Simulation summary

At the HSE06 with spin-orbit coupling level, CaIn2As2Se2S2 (R-3m) shows an energy gap E_g from HSE06 with spin-orbit interaction of 0.00 eV and a signed inversion gap at the HSE06 level (positive if normal, negative if inverted) of -0.09 eV.